DFT results

[r²SCAN] LuRhSn in P-62m: average Bader volume of Lu = 14.6 Å3, average Bader volume of Rh = 23.0 Å3, average Bader volume of Sn = 22.5 Å3
[r2SCAN+SOC] Ta3Nb2TiC6 in P1, neutral tantalum-site vacancy (site 2 of 3), 24 atoms per supercell, pure elements as reference (remark: doubtful: it includes the strain energy of another functional's geometry): energy of formation = 4.77 eV
[r²SCAN] SnS2, free-standing 2D crystal, in-plane strain: +3%, biaxial: average nearest-neighbor distance = 2.606 Å, geometric thickness (center to center of the outermost atoms) = 2.848 Å, shortest bond length from S to its first coordination sphere = 2.606 Å, longest S–neighbour distance in the first coordination sphere = 2.606 Å
[GGA-PBEsol] (10-10)-oriented La5CuBi3 surface in P6_3/mcm: surface formation energy = 0.79 J m-2
[r²SCAN] NbCo2Cu in P4/mmm: average Bader volume of Nb = 12.6 Å3, average Bader volume of Co = 12.3 Å3, average Bader volume of Cu = 11.9 Å3
[r²SCAN] Ti4CSb2N in P-3m1: lightness (L*) = 76, a* value = 4, yellowness (b*) = 5, chroma in the CIE L*a*b* colour space = 7
[r²SCAN] monoclinic CoGe in C2/m: ωp = 4.4 eV, root mean square electron velocity on the Fermi surface = 0.46 ×10⁶ m/s, density of states at the Fermi level for both spins = 0.47 per eV per atom, Eliashberg coupling constant λ = 0.28, electron–phonon transport coupling constant λtr = 0.26, energy below which phonons contribute 50% of the transport coupling constant λtr = 18 meV
[HSE] InSe3 in P1: calculated direct band gap = 1.54 eV, calculated band gap in the presence of spin-orbit coupling = 1.39 eV
[GGA-PBEsol] Tm2CoIn8 in P4/mmm, (113) surface, no spin: WF = 4.15 eV
[r²SCAN] Mn4Rh5Zn in P4/mmm: net magnetization = 0.00 μB/atom
[HSE] Cl_i at the CoSi2(001)/Si0.5Ge0.5(001) interface, sheet concentration of 1.62×10¹⁴ atoms/cm² (remark: a lone dopant may differ; an idealized interface; the same calculation in r2SCAN failed its lab check): change in electron barrier height upon doping = -0.09 eV
[r2SCAN+rVV10] Ba2GeSb4S10 in P42/mbc, at 300 K: lattice thermal conductivity (kL) = 0.60 W m⁻¹ K⁻¹, isotopically pure lattice thermal conductivity = 0.61 W m⁻¹ K⁻¹, lattice thermal conductivity at a grain size of 100 nm = 0.52 W m⁻¹ K⁻¹, lattice thermal diffusivity (D_lat) = 0.41 mm²/s, ρc_v = 1.48 MJ/(m³ K), heat-capacity-weighted anharmonic phonon linewidth as a percentage of frequency = 4.7
[r2SCAN+rVV10] C18H20Cd2N10O12 in P-1: incompressibility = 29 GPa
[r2SCAN+U] Li4FeSi2O7 in Cc: E above hull = 13 meV/atom, mass per unit volume = 2.94 g/cm^3
[r²SCAN] Ta5Ag3 in C2/m: volume = 17.8 Å^3/atom
[r2SCAN with HSE06 band edges] CaGeSiO5 in C2/c, iron replacing germanium (remark: further charges may be stable): ZPL position for electron capture by a center of charge 0 = 3.25 eV, Franck-Condon shift dFC for capture of an electron by a center of charge 0 = 1.05 eV, average phonon energy for electron capture in charge state 0 = 97 meV, lower bound on the Huang–Rhys factor S for electron capture in charge state 0 = 10.8, classical barrier height Eb for radiationless electron capture at defect charge 0 = 1.16 eV, peak emission energy Eem for electron capture at charge 0 (if radiative) = 2.20 eV
[r2SCAN+rVV10] Rb3Y2AcTe6 in C2/m: mean Bader effective charge QB of Rb = 0.78 e, mean Bader effective charge QB of Y = 1.90 e, mean Bader effective charge QB of Ac = 1.91 e, mean Bader effective charge QB of Te = -1.34 e
[r2SCAN with HSE06 band edges] W2O3(PO4)2 in Pnma, carbon replacing oxygen, 4c (0.33, 0.25, 0.52) (remark: further charges may be stable): trap level Et − Ev (+2/+1) = 2.54 eV, trap depth Ec − Et (+2/+1) = 1.42 eV, trap level Et − Ev (+1/0) = 3.09 eV, trap depth Ec − Et (+1/0) = 0.87 eV
[r2SCAN+rVV10] C10H6Br4Cl2CoN2 in P-4b2: shear elastic modulus = 11.0 GPa, elastic modulus (E) = 27.7 GPa, Poisson's coefficient ν = 0.26, mass per unit volume = 2.89 g/cm^3, bulk modulus (K) = 19.0 GPa, universal anisotropy index (5G_V/GR + KV/KR − 6) = 0.44
[r2SCAN+rVV10] CuPd (110) on IrO2 (101): W_sep = 2.20 J m-2, work of adhesion (lesser of the work of separation and twice the metal surface energy) = 2.20 J m-2, wetting angle = 83 deg, film–substrate separation = 1.66 Å
[r²SCAN] Ta4Pd2N in Fd-3m: PDOS(EF) of tantalum 5d orbitals per eV per atom of Ta = 0.67, PDOS(EF) of palladium 4d orbitals per eV per atom of Pd = 0.31, PDOS(EF) of nitrogen 2p orbitals per eV per atom of N = 0.076
[r2SCAN+U] Na2AgMnF8 in Cmmm: Néel point = 35 K, magnetic transition temperature from mean-field theory (MFT) = 151 K, Weiss temperature θW = -91 K, magnon bandwidth = 75 meV, maximum spin-wave velocity = 7.7 km/s
[r²SCAN] Y7S8 in Fm-3m: PDOS(EF) of yttrium 4d orbitals per eV per atom of Y = 0.56, PDOS(EF) of sulfur 3p orbitals per eV per atom of S = 0.060
[r²SCAN] Sc5Hf3N8 in R-3m: electric field gradient (EFG) Vzz at hafnium nuclei = 1.92 ×10²¹ V/m², EFG asymmetry parameter η at the Hf site = 0.00, absolute value of eQV_zz/h at the hafnium nucleus = 157 MHz, Hf NQR frequency ν_NQR (highest line) = 33.5 MHz
[PBEsol+DMFT at 600 K with no U on the anions, paramagnetic] MgFeGaO4 in Imma, double counting: following, bands: pbesol, kelvin: 600: PM-state E_gap (DMFT) = 2.1 eV, largest screened local moment along one axis from paramagnetic DMFT = 4.64 μB, largest unscreened (instantaneous) local moment along one axis within DMFT = 4.67 μB
[HSE] monoclinic Ga2Se3, carbon replacing gallium (site 2 of 2), 1/12 substitution: calculated largest spacing between adjacent energy levels near the Fermi level = 1.568 eV, calculated HOMO-LUMO gap = 1.568 eV, net spin magnetization integrated over the cell = 1 μB, largest on-site spin moment = 0.484 μB [measured: undoped Ga2Se3 (β, Cc): band gap 2.04 eV (77 K, indirect, electroabsorption)]
[r2SCAN+rVV10] C11H8IN3O2 in P-1: mean Bader effective charge QB of C = 0.31 e, mean Bader effective charge QB of H = 0.23 e, mean Bader effective charge QB of O = -1.24 e, mean Bader effective charge QB of N = -0.99 e, mean Bader effective charge QB of I = 0.21 e
[r²SCAN] Li4SrSb2 in R-3m, +3% shear strain between [1-100] and [0001]: energy relative to the unstrained structure = 1.356 meV/atom, shear stress = 0.617 GPa
[HSE06 + SOC] Sr2LaBiO6 in P21/c, electrons: thermopower S with 1e+18 carriers/cm³ at 900 K = -640 μV K⁻¹, thermopower S with 1e+19 carriers/cm³ at 900 K = -443 μV K⁻¹, thermopower S with 1e+20 carriers/cm³ at 900 K = -259 μV K⁻¹, thermopower S with 1e+21 carriers/cm³ at 900 K = -113 μV K⁻¹
[r2SCAN + SOC] HoNiSb in F-43m, conduction electrons (remark: The undoped crystal's own electrons and holes change the coefficient by 10 μV/K or more up to 10¹⁹ per cm³ at 600 K and up to 10²⁰ at 900 K, and the second set's often at heavier doping and lower temperature too. Those values, of which some even have their sign reversed, hang on the gap, and on giving electrons and holes the same relaxation time. In the DFT code and without spin-orbit coupling, HSE06 gives these bands a gap of 0.44 eV): thermopower S with 1e+18 carriers/cm³ at room temperature = -609 μV K⁻¹, thermopower S with 1e+19 carriers/cm³ at room temperature = -413 μV K⁻¹, thermopower S with 1e+20 carriers/cm³ at room temperature = -218 μV K⁻¹, thermopower S with 1e+21 carriers/cm³ at room temperature = -61 μV K⁻¹
[r2SCAN + SOC] KHgF3 in Pm-3m, conduction electrons (remark: The undoped crystal's own electrons and holes change the coefficient by 10 μV/K or more up to 10¹⁸ per cm³ at 900 K, and the second set's often at heavier doping and lower temperature too. Those values hang on the gap, and on giving electrons and holes the same relaxation time. r2SCAN usually makes a gap too narrow. HSE06 gives these bands a gap of 2.16 eV): thermopower S with 1e+18 carriers/cm³ at room temperature = -370 μV K⁻¹, thermopower S with 1e+19 carriers/cm³ at room temperature = -183 μV K⁻¹, thermopower S with 1e+20 carriers/cm³ at room temperature = -53 μV K⁻¹
[r2SCAN+rVV10] tetragonal TaO2 (110) with a cubic TiC (100) overlayer: W_sep = 1.90 J m-2, shortest interfacial contact distance = 2.06 Å, interfacial contact potential = 0.917 eV